- ordered W0.5Mo0.5Si2 (space group C2/m): r2SCAN DOS at the Fermi level 0.067 per eV per atom
- Sc3Ir4Ga (space group R-3m): r2SCAN DOS at the Fermi level 0.020 per eV per atom
- ordered Mn2Ga0.5Al0.5C (space group P-6m2): r2SCAN DOS at the Fermi level 0.36 per eV per atom
- Pd14MnCr (space group P4/mmm): r2SCAN DOS at the Fermi level 1.17 per eV per atom
- CeIBr (space group P63/mmc): r2SCAN+rVV10 DOS at the Fermi level 0.30 per eV per atom
- Ga9Pt3Y2 (space group C2/c): r2SCAN DOS at the Fermi level 0.44 per eV per atom
- Zr4C2BiAs (space group P-6m2): r2SCAN DOS at the Fermi level 0.48 per eV per atom
- Ag4Mg5 (space group P6_3/mcm): r2SCAN DOS at the Fermi level 0.23 per eV per atom
- Zn6PdIr (space group Pmm2): r2SCAN DOS at the Fermi level 0.29 per eV per atom
- Cu3Pd2Y (space group P6/mmm): r2SCAN DOS at the Fermi level 0.31 per eV per atom
- MnRh5Zn4 (space group P4/mmm): r2SCAN DOS at the Fermi level 0.54 per eV per atom
- GaHfSc2C (space group P4/mmm): r2SCAN DOS at the Fermi level 0.36 per eV per atom
- Ca3Ga4Ge4 (space group C2/m): r2SCAN DOS at the Fermi level 0.25 per eV per atom
- PtRhSb (space group F-43m): r2SCAN DOS at the Fermi level 0.83 per eV per atom
- Zn3NiSc4 (space group P4/mmm): r2SCAN DOS at the Fermi level 0.72 per eV per atom
- Y2IrCuGa4 (space group Amm2): r2SCAN DOS at the Fermi level 0.35 per eV per atom
- FeMn3 (space group Immm): r2SCAN DOS at the Fermi level 0.76 per eV per atom
- Ba2UTiTe7 (space group Pnma): r2SCAN+rVV10 DOS at the Fermi level 0.30 per eV per atom
- NiY4Te2Se (space group P2/m): r2SCAN+rVV10 DOS at the Fermi level 0.51 per eV per atom
- Y3Ni2Sn4 (space group C2/m): r2SCAN DOS at the Fermi level 0.51 per eV per atom
- TaPbSe2 (space group P-6m2): r2SCAN DOS at the Fermi level 0.38 per eV per atom
- Cs3Re2SF10 (space group I4/mmm): r2SCAN DOS at the Fermi level 0.62 per eV per atom
- Pd4NbGe (space group C2/c): r2SCAN DOS at the Fermi level 0.55 per eV per atom
- GaPt3Sr2Ge4 (space group P-4m2): r2SCAN DOS at the Fermi level 0.37 per eV per atom